Simulation summary

formula	symmetry	theory	lattice thermal conductivity along a at 300 K by the Boltzmann equation in r2SCAN [W/(m K)]	lattice thermal conductivity along b at 300 K by the Boltzmann equation in r2SCAN [W/(m K)]	lattice thermal conductivity along c at 300 K by the Boltzmann equation in r2SCAN [W/(m K)]	free path beyond which half of the heat is carried at 300 K by the Boltzmann equation in r2SCAN [nm]	mean lattice thermal conductivity with one isotope of each element at 300 K by the Boltzmann equation in r2SCAN [W/(m K)]	share of the heat-carrying phonons' scattering that is by four-phonon collisions at 300 K by the Boltzmann equation in r2SCAN [%]	measured
LaScGe<sub>2</sub>O<sub>7</sub>	C2, #5	r2SCAN meta-GGA	4.20	2.99	4.14	24.5	3.84	11.0	-
ordered Ga<sub>0.25</sub>Al<sub>0.75</sub>Sb	P-43m, #215	r²SCAN+rVV10	41.42	41.42	41.42	769.5	42.34	17.0	-
chalcopyrite ZnSnAs<sub>2</sub>	-	r²SCAN+rVV10	17.67	17.67	18.64	245.8	18.48	11.7	thermal conductivity = 15 W/(m K) (chalcopyrite, 300 K), thermal conductivity = 7.4 W/(m K) (298 K)
BeSiN2	Pmc21	r2SCAN meta-GGA	274.58	141.38	168.17	169.3	205.87	2.3	-